{"formula": "AgAlGeS4", "sg": "C2", "xc": "PET-MAD-S 1.6 (machine-learned potential)", "volume of the unit cell [Å³]": 954.7, "number of atoms in the cell": 42, "volume per atom [Å³]": 22.73}
{"formula": "NiSn", "sg": "P6/mmm", "xc": "GGA-PBEsol", "cell volume (Z = 3) [Å³]": 100.9}
{"formula": "Ga3AlP4", "sg": "R3m", "xc": "PET-OMAD-S (machine-learned potential)", "volume of the conventional unit cell (hexagonal axes, 24 atoms) [Å³]": 484.7, "volume per atom [Å³]": 20.20}
{"formula": "GeTiO3", "sg": "Pm-3m", "xc": "MACE-MPA-0 (machine-learned potential)", "unit cell volume [Å³]": 58.85, "number of atoms in the cell": 5}
{"formula": "iron nickel phosphide FeNi3P2", "sg": "Pn-3m", "xc": "r²SCAN", "conventional cell volume (12 atoms) [Å³]": 138.0}
{"formula": "beta-GeS2", "sg": "P21/c", "xc": "GGA-PBE", "remark": "it relaxed far from the starting structure", "unit cell volume (48 atoms) [Å³]": 1539}
{"formula": "ZnLa2Ge3Si3", "sg": "Amm2", "xc": "GGA-PBEsol", "cell volume [Å³]": 370.2, "number of atoms in the cell": 18}
{"formula": "MgB2C2", "sg": "Pmma", "xc": "r²SCAN", "unit-cell volume [Å³]": 93.60, "number of formula units Z": 2}
{"formula": "cesium silver niobium selenide Cs2AgNbSe4", "sg": "Fddd", "xc": "HSE", "unit-cell volume [Å³]": 2354, "number of atoms in the cell": 64}
{"formula": "barium yttrium nickel oxide Ba2Y2Ni4O11", "sg": "Cmmm", "xc": "PBE+U", "cell volume V (38 atoms) [Å³]": 461.7}
{"formula": "SnZrS3Se", "sg": "Cm", "xc": "r2SCAN+D3(BJ)", "unit cell volume [Å³]": 287.5, "number of formula units Z": 2}
{"formula": "barium copper oxide BaCu2O4", "sg": "Cmmm", "xc": "r2SCAN+U", "cell volume [Å³]": 219.1, "number of formula units Z": 2, "volume per atom [Å³]": 15.65}